DFT results

formula	symmetry	case	method	third-order force as a percentage of the second-order force for classical thermal displacements	four-phonon share of heat-carrying phonon scattering in per cent	coherence contribution to lattice thermal conductivity in percent
GdOCl	P4/nmm, #129	absolute temperature 600 K	r2SCAN meta-GGA	18	16	8
ordered BeSn0.5Si0.5As2	I-4, #82	absolute temperature 600 K	r2SCAN meta-GGA	22	13	1